DFT results

According to PBEsol+DMFT, T′-La2CuO4 (I4/mmm) (-0.75% biaxial strain in the (100) plane) has a Sommerfeld coefficient γ of 2.681 mJ/(mol K²).
At the DFT-r2SCAN level, ZnS2O7 (zinc disulfate) (P-1) shows a S_vib(50 K) of 16 J/(mol K), a S_vib(100 K) of 52 J/(mol K), a S_vib(200 K) of 120 J/(mol K), a S_vib(298 K) of 177 J/(mol K), a S_vib(600 K) of 307 J/(mol K) and a S_vib(1000 K) of 421 J/(mol K).
At the DFT-r2SCAN level, Ag4Zn5Ga (P4/mmm) shows an energy above the ground-state hull of 57 meV/atom, an energy of cohesion of 2.16 eV/atom, a Fermi-level density of states of 0.28 per eV per atom, a band value of the electronic specific heat coefficient of 6.6 mJ/(mol K²) and a crystallographic density Dx of 8.77 g/cm^3.
According to DFT-r2SCAN, V2MoPd (P4/nmm) has an energy above the ground-state hull of 18 meV/atom, an energy of cohesion of 4.95 eV/atom, a Fermi-level density of states of 0.70 per eV per atom, a band value of the electronic specific heat coefficient of 6.64 mJ/(mol K²) and a crystallographic density Dx of 8.86 g/cm^3.